Q: What does PBEsol+DMFT give for the (110) Zn$_2$CoTi$_3$ surface [P4/mmm] (film thickness 8.5 Å)?
A: The linear specific heat coefficient γ is 34.638 mJ/(mol K²).

Q: What does PBEsol+DMFT give for the (001) Ti$_2$CoS$_4$ surface [C2/m] (film thickness 10.2 Å)?
A: The linear specific heat coefficient γ is 17.983 mJ/(mol K²).

Task: estimate the PBEsol+DMFT result for Ti$_3$Si$_5$ [P$\bar{6}$2m] (at the lattice parameters of Sc$_3$Si$_5$).
Answer: linear specific heat coefficient γ 16.216 mJ/(mol K²)

Q: What does PBEsol+DMFT give for Mo$_2$HfC$_3$ [P$\bar{3}$m1]?
A: The linear specific heat coefficient γ is 8.406 mJ/(mol K²).

Q: What does PBEsol+DMFT give for VTiSiC3 [P3m1] (+3.6% shear strain between [11-20] and [1-100])?
A: The linear specific heat coefficient γ is 7.578 mJ/(mol K²).

Task: estimate the PBEsol+DMFT result for Ti$_5$S$_4$ [I4/m].
Answer: linear specific heat coefficient γ 20.799 mJ/(mol K²)

Q: What does PBEsol+DMFT give for Cu$_4$Co$_3$Sc$_2$ [Fmmm]?
A: The linear specific heat coefficient γ is 58.590 mJ/(mol K²).

Q: What does PBEsol+DMFT give for ordered Hf$_{0.5}$Zr$_{0.5}$VSn [Cmcm]?
A: The linear specific heat coefficient γ is 6.462 mJ/(mol K²).

Q: What does PBEsol+DMFT give for NiPtIrTa [Pmmm]?
A: The linear specific heat coefficient γ is 2.224 mJ/(mol K²).

Task: estimate the PBEsol+DMFT result for Ni$_2$RhSc [P4/mmm].
Answer: linear specific heat coefficient γ 24.416 mJ/(mol K²)

Task: estimate the PBEsol+DMFT result for RuCr$_3$Nb$_2$ [R$\bar{3}$m].
Answer: linear specific heat coefficient γ 32.382 mJ/(mol K²)

Task: estimate the PBEsol+DMFT result for CoTa$_2$ [I4/mcm] (under uniaxial strain of +3% in the [110] direction, other dimensions fixed).
Answer: linear specific heat coefficient γ 6.639 mJ/(mol K²)